Calculated properties

We ran r²SCAN-L on hexagonal TiNi6P4 (titanium nickel phosphide) (P-6m2, no. 187) (remark: doubtful: it includes the strain energy of another functional's geometry) and found that its ΔH_f is -0.55 eV atom⁻¹.
We ran r²SCAN+U on CdCo(AsO4)(OH) (Pnma) and found that its band-gap shift per unit pressure is -22.2 meV/GPa, its calculated derivative of the band gap with respect to ln V is 2.07 eV, its calculated derivative of the smallest direct gap with respect to ln V is 2.02 eV, its fractional change in magnetic moment per fractional change in volume is 0.00 and its K is 93.2 GPa.